Computed values

delafossite ScAgO$_2$ (space group No. 166), $\mathrm{N_{O}}$, in equilibrium with the phases into which the crystal would decompose / r2SCAN with HSE06 band edges / ΔE$_f$(q = +1) with the Fermi energy at the VBM: 4.85 eV / ΔE$_f$(q = 0) with the Fermi energy at the VBM: 5.39 eV / ΔE$_f$(q = -1) with the Fermi energy at the VBM: 6.54 eV
B2 MgNd / r2SCAN / K$_0$: 39 GPa
Zr$_{31.1}$La$_{2.7}$O$_{66.2}$ glass / r2SCAN+rVV10 (remark: a learned potential made the glass; this method failed its lab check; its conductivities tend to be low) / vibrational thermal conductivity at 100 K in the Allen–Feldman model: 0.479 W m-1 K-1 / vibrational thermal conductivity at 150 K in the Allen–Feldman model: 0.685 W m-1 K-1 / vibrational thermal conductivity at 200 K in the Allen–Feldman model: 0.831 W m-1 K-1 / vibrational thermal conductivity at 250 K in the Allen–Feldman model: 0.932 W m-1 K-1 / vibrational thermal conductivity at 400 K in the Allen–Feldman model: 1.09 W m-1 K-1 / vibrational thermal conductivity at 500 K in the Allen–Feldman model: 1.13 W m-1 K-1
tetragonal AlPd$_4$Sr$_4$ (space group No. 86) / r2SCAN / interband ε$_2$ at 3 eV: 5.6 / interband ε$_2$ at 5 eV: 3.8